DFT results

Q: What does DFT-r2SCAN give for Pt6Bi2P (C2/m)?
A: The CIELAB lightness L* is 80, the CIELAB a* is 0.00, the CIELAB yellow-blue coordinate b* is 0.00 and the CIELAB chroma C* is 0.00.

Task: estimate the DFT-r2SCAN result for Cu2Mg3RhY3 (P-62m).
Answer: CIELAB lightness L* 80, CIELAB a* 4, CIELAB yellow-blue coordinate b* 9 and CIELAB chroma C* 10